Compound; Symmetry; experimental value; Functional; Remark; Enthalpy of formation [eV/atom]
Mg2SbP3; Cmc21; -; PBEsol+D3(BJ); -; -0.1
Mn2RhSe4; Cm; -; r2SCAN; -; -0.7
In2WN2; P-3m1; -; r2SCAN; -; -0.1
Zn2HfO4; Pbam; -; SevenNet-0 (machine-learned potential); -; -2.3
TiHfCAs; P63mc; -; r2SCAN+SOC; -; -1.1
InCrSe3; Cmc2_1; -; r2SCAN+rVV10; -; -0.7
Rb2SnI2Cl2; I4/mmm; -; r2SCAN+rVV10; -; -1.5
rhombohedral lithium niobate; R3c; formation enthalpy = -1365.2 kJ/mol (hexagonal, 298 K); SevenNet-l3i5 (machine-learned potential); -; -2.5
Zr2MoRh; Fm-3m; -; rev-vdW-DF2; doubtful: it includes the strain energy of another functional's geometry; -0.4
Sr2AsN2; C2/m; -; r2SCAN; -; -0.8
WNi14Cu; P4/mmm; -; r2SCAN; -; 0.0
U2Ni3Al; P63/mmc; -; optB86b-vdW; doubtful: it includes the strain energy of another functional's geometry; -0.3